DFT results

Ti3GeN [Cmcm] by r²SCAN -> real relative permittivity (n² − k²) at 633 nm 0.05, optical dielectric constant (imaginary part, 633 nm) 18
Hf2TiN [Immm] by r²SCAN -> Hf a-axis RMS displacement at 298 K 0.060 Å, RMS atomic displacement (Hf, b axis, 298 K) 0.070 Å, r.m.s. amplitude of thermal vibration of Hf along the c-axis at T = 298 K 0.058 Å, Ti a-axis RMS displacement at 298 K 0.070 Å, RMS atomic displacement (Ti, b axis, 298 K) 0.053 Å, r.m.s. amplitude of thermal vibration of Ti along the c-axis at T = 298 K 0.082 Å
Ti2TaC2 [#12] by r²SCAN -> bulk modulus 220 GPa
Mg7Pd2Ga2 [C2/m] by r²SCAN -> V_zz at the Pd nucleus 0.92 ×10²¹ V/m², EFG asymmetry parameter η at the Pd site 0.67, magnitude of the Pd quadrupole coupling constant 14.7 MHz, highest-frequency Pd NQR line 4.12 MHz, V_zz at the Ga nucleus -4.18 ×10²¹ V/m², EFG asymmetry parameter η at the Ga site 0.63
Cs2LiV3F12 [#148] by HSE -> largest magnitude of the magnetisation integrated over one V-centred atomic sphere 1.51 μB
Na2BePbP2 [P3m1], -3% biaxial strain in the (0001) plane by HSE -> volume 20.8 Å³ per atom
TiAs2O6Cl2 [P-3] by G0W0+BSE -> lowest direct exciton binding energy 1.377 eV, lowest optically allowed excitonic transition energy 5.451 eV, index of refraction n at a wavelength of 589 nm accounting for electron-hole attraction 1.762
TlIn2WF8 [#12] by r²SCAN+U shifted to the HSE06 gap -> RI (long-wavelength limit) 2.55, clamped-ion dielectric permittivity ε(∞) 6.48, birefringence in the long-wavelength limit 1.793, birefringence Δn at 589 nm 1.225, direct-transition absorption onset at α = 1 × 10⁴ cm⁻¹ 1.01 eV, calculated blueshift of the absorption onset from the bandgap 0.12 eV